{"compound": "Pd3Cu2Ag", "space_group": "P4/mmm", "method": "r2SCAN", "compression modulus [GPa]": 160}
{"compound": "CuInMg2S4", "space_group": "Pmn2_1", "method": "r2SCAN", "D_calc [g/cm^3]": 3.35, "ΔE vs. competing phases [meV/atom]": 29}
{"compound": "Ca3V2O8", "space_group": "C2/m", "system": "holes", "method": "r2SCAN + spin-orbit coupling", "absolute Seebeck coefficient S(T = 900 K) at doping level N = 1e+18 cm⁻³ [μV K⁻¹]": 840, "absolute Seebeck coefficient S(T = 900 K) at doping level N = 1e+19 cm⁻³ [μV K⁻¹]": 642, "absolute Seebeck coefficient S(T = 900 K) at doping level N = 1e+20 cm⁻³ [μV K⁻¹]": 444, "absolute Seebeck coefficient S(T = 900 K) at doping level N = 1e+21 cm⁻³ [μV K⁻¹]": 250}
{"compound": "ZrNBr", "space_group": "Pmmn", "system": "at 300 K", "method": "r2SCAN+rVV10", "lattice thermal conductivity along the a axis [W m⁻¹ K⁻¹]": 13, "lattice thermal conductivity along the b axis [W m⁻¹ K⁻¹]": 9.2, "κ_lat (c axis) [W m⁻¹ K⁻¹]": 0.80}
{"compound": "beta-gallium sesquioxide", "system": "F_O–S_O complex", "method": "HSE06", "remark": "the host may rearrange around F_O–S_O(+5); F_O–S_O(+5) may not be converged; shallow levels aren't counted", "maximum stable defect charge q [e]": 5}
{"compound": "ThPtAl", "space_group": "P-62m", "method": "r2SCAN", "⟨q_Bader⟩(Th) [e]": 1.73, "⟨q_Bader⟩(Pt) [e]": -2.77, "⟨q_Bader⟩(Al) [e]": 1.05}
{"compound": "BaTl2Y", "space_group": "P4/mmm", "method": "r2SCAN", "unscreened Drude plasma frequency ħω_p [eV]": 4.36, "smallest eigenvalue of the unscreened plasma frequency tensor [eV]": 3.05, "lowest volume plasmon energy Ep [eV]": 9.96, "localised surface plasmon Q factor (−ε1/ε2) for 633 nm light": 0.38, "solar absorptance of an opaque sample [%]": 41, "visible light transmittance of a 10 nm film [%]": 26}
{"compound": "AsFeO6Pb2", "space_group": "Fm-3m", "method": "HSE06", "remark": "not the ground state; doubtful: it includes the strain energy of another functional's geometry", "formation energy from the elements [eV/atom]": -1.27}